r²SCAN gives CaNi3Ga2 (P6/mmm) an energy of the highest-frequency phonon mode of 39 meV.
r²SCAN gives TbAgSn (P63mc) an energy of the highest-frequency phonon mode of 21 meV.
r²SCAN gives ScMo (P4/nmm) an energy of the highest-frequency phonon mode of 34 meV.
PBEsol + SOC predicts that ThAu2 (P6/mmm) has an energy of the highest-frequency phonon mode of 19 meV.